DFT results

Fe2 Ga1 Ni5 (space group Fmmm, orthorhombic) was studied in DFT (r2SCAN), where its elastic stiffness constant C11 equals 340 GPa, its elastic stiffness constant C12 equals 166 GPa, its elastic stiffness constant C13 equals 80.9 GPa, its elastic stiffness constant C22 equals 269 GPa, its elastic stiffness constant C23 equals 172 GPa and its elastic stiffness constant C33 equals 325 GPa. Within DFT (r2SCAN), Ge1 Mg1 Sr1 (space group Pnma, orthorhombic) is found to have an elastic stiffness constant C11 of 103 GPa, an elastic stiffness constant C12 of 16.8 GPa, an elastic stiffness constant C13 of 20.3 GPa, an elastic stiffness constant C22 of 103 GPa, an elastic stiffness constant C23 of 34.1 GPa and an elastic stiffness constant C33 of 56.7 GPa.